DFT results

[MACE-MPA-0 (machine-learned potential)] CuAu-ordered GaAlN2 (P-4m2): unit cell volume = 44.62 Å³, number of formula units Z = 1
[r²SCAN] Ba₁₀CaLa (I4/mmm): unit cell volume = 1435 Å³, number of formula units Z = 2
[HSE06] RbKCl₂ (Fm3̄m): unit cell volume = 472.9 Å³, number of formula units Z = 4
[MS-PBEl] FeCuS (P4/nmm): unit cell volume (6 atoms) = 80.73 Å³
[PBE] YCo₃AlSi (P6/mmm): unit cell volume = 170.6 Å³, number of formula units Z = 2, volume per atom = 14.22 Å³
[PBE+U] Rb₃Fe₂CoF₉ (P4/mmm): unit cell volume = 225.9 Å³, number of formula units Z = 1
[r²SCAN+U+rVV10] Fe3(HPO4)2(OH)5·2H2O (P1): unit cell volume = 264.1 Å³, number of atoms in the cell = 31, volume per atom = 8.520 Å³
[r²SCAN] RbNbO₃ (P4mm): unit cell volume = 81.10 Å³, number of atoms in the cell = 5